DFT results

compound, space group, method, remark, result
MoNiSi2, "Pmn21, no. 31", DFT (PBE), -, unit-cell volume (8 atoms) 102.7 Å³
Na2BaSnTe4, I-42m, r2SCAN+rVV10, -, unit-cell volume (16 atoms) 533.4 Å³; volume per atom 33.34 Å³
orthorhombic lanthanum iron oxide, -, PET-OMat-S (machine-learned potential), not the ground state, unit-cell volume 251.6 Å³; number of formula units Z 4
dicopper antimonide (Cu2Sb), "Fm-3m, no. 225", hybrid DFT (HSE06), -, unit-cell volume 222.6 Å³; number of formula units Z 4; volume per atom 18.55 Å³
ZnZrN2, P2/m, hybrid DFT (HSE06), -, unit-cell volume 98.48 Å³; number of atoms in the cell 8
Pb2CdSTe2, P-3m1, hybrid DFT (HSE06), -, unit-cell volume (6 atoms) 177.2 Å³
Ag3SeF, "P21/c, no. 14", DFT (r2SCAN), -, unit-cell volume (20 atoms) 357.4 Å³
ordered MgSe0.5Te0.5, "Pmn21, no. 31", rSCAN, -, unit-cell volume (8 atoms) 237.6 Å³